Task: estimate the r2SCAN+D3(BJ)-ATM result for C₇Ge₅Ti₂ in No. 160.
Answer: mean atomic volume 12.2 Å^3/atom